DFT results

* Ba$_{3}$TaVO$_{8}$ in R3m, #160: r²SCAN unit cell volume (hexagonal axes, 39 atoms) 652.5 Å³
* Ga$_{2}$AlIn$_{3}$N$_{6}$ in P1, #1: r²SCAN unit cell volume 158.4 Å³, number of formula units Z 1
* LaAg in Pnma, #62: r²SCAN unit cell volume (Z = 4) 229.0 Å³, volume per atom 28.62 Å³
* HfTi2VS8 in Pmmm: PBE unit cell volume 243.5 Å³, number of atoms in the cell 12, volume per atom 20.29 Å³
* Nb$_{2}$Ag in P4/nmm, #129: PET-OMAD-S (machine-learned potential) unit cell volume 103.8 Å³, number of atoms in the cell 6, volume per atom 17.30 Å³
* ScNiSi$_{2}$ in Cmcm, #63: r²SCAN unit cell volume 235.5 Å³, number of atoms in the cell 16, volume per atom 14.72 Å³
* BaNa$_{2}$La in P4/mmm, #123: r²SCAN unit cell volume (4 atoms) 171.5 Å³
* Sn$_{6}$Si$_{3}$Ge in R3m, #160: r²SCAN unit cell volume (hexagonal axes, 30 atoms) 872.0 Å³
* Ga$_{2}$PCl in R-3m, #166: PBEsol unit cell volume (hexagonal axes) 232.9 Å³, number of atoms in the cell 12
* normal spinel magnesium orthostannate: PBE+D3 unit cell volume (Z = 8) 644.4 Å³, volume per atom 11.51 Å³
* Ti5N6 in Cmme: r²SCAN unit cell volume (Z = 4) 444.8 Å³, volume per atom 10.11 Å³
* Zr$_{5}$GaBi in P6$_{3}$/mmc, #194: r²SCAN unit cell volume 308.6 Å³, number of formula units Z 2, volume per atom 22.04 Å³
* Bi4SeTe5 in R-3m: rVV10 unit cell volume (hexagonal axes) 1051 Å³, number of atoms in the cell 30
* As$_{4}$SeO$_{7}$ in P-1, #2: rev-vdW-DF2 unit cell volume (24 atoms) 407.2 Å³
* Cu$_{24}$As$_{7}$S$_{32}$I in Cm, #8: r²SCANh unit cell volume 2348 Å³, number of atoms in the cell 128, volume per atom 18.34 Å³
* SbO(PO$_{4}$) in C2/c, #15: r²SCAN+rVV10 unit cell volume 344.4 Å³, number of formula units Z 4
* YPdPt$_{2}$ in P4/mmm, #123: LDA unit cell volume 65.32 Å³, number of formula units Z 1, volume per atom 16.33 Å³
* rocksalt lithium bromide in Fm-3m, #225: LDA unit cell volume (8 atoms) 150.5 Å³
* Ga$_{6}$AlN$_{3}$As$_{4}$ in Imm2, #44: r²SCAN unit cell volume 482.2 Å³, number of formula units Z 2
* YIrAl4Si2 in P4/mmm: HSE06 unit cell volume (Z = 1) 141.1 Å³
* Ag$_{5}$BiSe$_{6}$ in C2/m, #12: r²SCAN unit cell volume (Z = 2) 546.0 Å³, volume per atom 22.75 Å³
* Sn$_{2}$SSe in C2/m, #12: PW91 unit cell volume 429.5 Å³, number of formula units Z 4, volume per atom 26.85 Å³
* RaSrTh$_{2}$O$_{6}$ in R3, #146: r²SCAN unit cell volume (hexagonal axes) 547.5 Å³, number of atoms in the cell 30
* KMgBN$_{2}$ in I-4m2, #119: r²SCAN unit cell volume (10 atoms) 184.4 Å³
* Cd$_{4}$SnS$_{5}$ in Imm2, #44: MACE-MPA-0+D3(BJ) (machine-learned potential) unit cell volume (20 atoms) 537.3 Å³
* Ga$_{2}$BiSb in I-42d, #122: r²SCAN+rVV10 unit cell volume 478.7 Å³, number of atoms in the cell 16
* K$_{2}$Cu$_{2}$SnTe$_{4}$ in Fmm2, #42: r²SCAN+rVV10 unit cell volume 1040 Å³, number of atoms in the cell 36
* orthorhombic Ti2GdNaO6 in Cmc2_1, #36: r²SCAN unit cell volume 458.4 Å³, number of formula units Z 4
* CsMnBr3 in P63/mmc: revPBE unit cell volume 384.2 Å³, number of formula units Z 2
* ScMgCuGa in F-43m, #216: r²SCAN unit cell volume (Z = 4) 270.9 Å³
* CdZn$_{4}$Se$_{3}$Te$_{2}$ in Imm2, #44: Stillinger-Weber (force field) unit cell volume 519.1 Å³, number of formula units Z 2, volume per atom 25.95 Å³
* Na2Cr(CO3)(SO4) in P21/m: r²SCAN+U unit cell volume (24 atoms) 317.8 Å³, volume per atom 13.24 Å³